With r2SCAN+rVV10, we obtain for C3H5N (Pnma) a principal EFG component V$_{zz}$ at the N site of -7.70 ×10²¹ V/m², a (V$_{xx}$ − V$_{yy}$)/V$_{zz}$ at the N site of 0.01, an absolute value of the nuclear quadrupole coupling constant of nitrogen of 3.81 MHz and a maximum nitrogen nuclear quadrupole resonance (NQR) frequency of 2.87 MHz.
With r²SCAN, we obtain for the magnesium copper germanide Mg$_3$Cu$_8$Ge (R3m) a principal EFG component V$_{zz}$ at the Ge site of -0.67 ×10²¹ V/m², a (V$_{xx}$ − V$_{yy}$)/V$_{zz}$ at the Ge site of 0.00, an absolute value of the nuclear quadrupole coupling constant of germanium of 3.20 MHz and a maximum germanium nuclear quadrupole resonance (NQR) frequency of 0.533 MHz.
Calculations on intermetallic Y$_2$Rh$_3$CuGa$_4$ (P$\bar{4}$m2) with r²SCAN yield a principal EFG component V$_{zz}$ at the Y site of 5.63 ×10²¹ V/m², a (V$_{xx}$ − V$_{yy}$)/V$_{zz}$ at the Y site of 0.00, a principal EFG component V$_{zz}$ at the Cu site of 2.20 ×10²¹ V/m², a (V$_{xx}$ − V$_{yy}$)/V$_{zz}$ at the Cu site of 0.00, an absolute value of the nuclear quadrupole coupling constant of copper of 11.7 MHz and a maximum copper nuclear quadrupole resonance (NQR) frequency of 5.85 MHz.
With r2SCAN+rVV10, we obtain for Cs5AsS4Br2 (Amm2) a principal EFG component V$_{zz}$ at the As site of -0.62 ×10²¹ V/m², a (V$_{xx}$ − V$_{yy}$)/V$_{zz}$ at the As site of 0.93, an absolute value of the nuclear quadrupole coupling constant of arsenic of 4.68 MHz, a maximum arsenic nuclear quadrupole resonance (NQR) frequency of 2.66 MHz, a principal EFG component V$_{zz}$ at the Br site of -3.84 ×10²¹ V/m² and a (V$_{xx}$ − V$_{yy}$)/V$_{zz}$ at the Br site of 0.11.
With r2SCAN+rVV10, we obtain for ScZrSb2 (I41/amd) a principal EFG component V$_{zz}$ at the Sc site of 0.21 ×10²¹ V/m², a (V$_{xx}$ − V$_{yy}$)/V$_{zz}$ at the Sc site of 0.00, an absolute value of the nuclear quadrupole coupling constant of scandium of 1.09 MHz, a maximum scandium nuclear quadrupole resonance (NQR) frequency of 0.234 MHz, a principal EFG component V$_{zz}$ at the Zr site of 0.25 ×10²¹ V/m² and a (V$_{xx}$ − V$_{yy}$)/V$_{zz}$ at the Zr site of 0.00.
Calculations on the barium gallium oxide Ba$_3$GaO (Pnma) with r2SCAN+rVV10 yield a principal EFG component V$_{zz}$ at the Ga site of -1.79 ×10²¹ V/m², a (V$_{xx}$ − V$_{yy}$)/V$_{zz}$ at the Ga site of 0.25, an absolute value of the nuclear quadrupole coupling constant of gallium of 7.38 MHz, a maximum gallium nuclear quadrupole resonance (NQR) frequency of 3.73 MHz, a principal EFG component V$_{zz}$ at the O site of -0.31 ×10²¹ V/m² and a (V$_{xx}$ − V$_{yy}$)/V$_{zz}$ at the O site of 0.58.
Calculations on PaIr3 (Pm-3m) with r²SCAN yield a principal EFG component V$_{zz}$ at the Pa site of 0.00 ×10²¹ V/m².
Calculations on intermetallic BaCo$_2$Ga$_6$Al$_3$ (P6/mmm) with r²SCAN yield a principal EFG component V$_{zz}$ at the Ba site of 1.14 ×10²¹ V/m², a (V$_{xx}$ − V$_{yy}$)/V$_{zz}$ at the Ba site of 0.00, an absolute value of the nuclear quadrupole coupling constant of barium of 6.48 MHz, a maximum barium nuclear quadrupole resonance (NQR) frequency of 3.24 MHz, a principal EFG component V$_{zz}$ at the Co site of -1.67 ×10²¹ V/m² and a (V$_{xx}$ − V$_{yy}$)/V$_{zz}$ at the Co site of 0.00.